DFT results

Calculations on Ba3MoS6 (space group C2, #5) with r2SCAN meta-GGA yield a magnetic moment per formula unit of 0.00 μB.
With r2SCAN+rVV10, we obtain for PbSb2(PO4)2(P2O7)2 (space group R-3, #148) a magnetic moment per formula unit of 0.00 μB.
Calculations on Ca2Cu6P5 (space group I4/mmm, #139) with r2SCAN meta-GGA yield a magnetic moment per formula unit of 0.00 μB.
Calculations on TiNbW2O8 (space group Cm, #8) with DFT (PBEsol) yield a magnetic moment per formula unit of 0.00 μB.
With r2SCAN meta-GGA, we obtain for RbAuBr4 (space group P21/c) a magnetic moment per formula unit of 0.00 μB.
With r2SCAN meta-GGA, we obtain for Ca3GeTe4 (space group R-3m, #166) a magnetic moment per formula unit of 0.00 μB.
Calculations on LaCr(AsO4)2 (space group P-3m1, #164) with r2SCAN+U yield a magnetic moment per formula unit of 0.00 μB.
With r2SCAN meta-GGA, we obtain for Mg2RhIrO8 (space group Cmmm) a magnetic moment per formula unit of 2.00 μB.
With r2SCAN meta-GGA, we obtain for SrMgPtO4 (space group Pnma, #62) a magnetic moment per formula unit of 0.00 μB.
Calculations on CoSnO3 (space group R-3) with HSE06 hybrid DFT (remark: other calculations of this phase find no net moment) yield a magnetic moment per formula unit of 3.0 μB.
With DFT (PBEsol), we obtain for HfMoO4 (space group I41/amd) a magnetic moment per formula unit of 2.00 μB.
Calculations on KAgCuBr5 (space group C2/c, #15) with r2SCAN+rVV10 yield a magnetic moment per formula unit of 0.00 μB.
Calculations on B2 CoGa with DFT (PBEsol) yield a magnetic moment per formula unit of 0.00 μB.
Calculations on Na2MgMn3O8 (space group R-3m, #166) with PW91 (remark: another spin order may be lower) yield a magnetic moment per formula unit of 9.00 μB.
With r2SCAN+rVV10, we obtain for Ge4As2Te7 (space group R-3m) a magnetic moment per formula unit of 0.00 μB.
Calculations on Ta6Au3N2 (space group P-31m, #162) with r2SCAN meta-GGA yield a magnetic moment per formula unit of 0.00 μB.
Calculations on BaCuBi (space group P63/mmc, #194) with r2SCAN meta-GGA yield a magnetic moment per formula unit of 0.00 μB.
Calculations on PtCo (space group C2/m, #12) with DFT-LDA yield a magnetic moment per formula unit of 2.27 μB.
Calculations on MnP-type PdSn with r2SCAN meta-GGA yield a magnetic moment per formula unit of 0.00 μB.
With r2SCAN meta-GGA, we obtain for Ba8Al16O31 (space group P1) a magnetic moment per formula unit of 0.00 μB.
Calculations on NaFeSnO4 (space group Pnma, #62) with r2SCAN+U yield a magnetic moment per formula unit of 0.00 μB.
With r2SCAN+rVV10, we obtain for Ag15AlSn7TcSe8S16 (space group P1, #1) a magnetic moment per formula unit of 0.00 μB.
With SOGGA, we obtain for Co5Pd2Ni5 (space group C2/m) (remark: another spin order may be lower) a magnetic moment per formula unit of 12.72 μB.
With r2SCAN meta-GGA, we obtain for La2Te2O7 (space group Fd-3m) a magnetic moment per formula unit of 0.00 μB.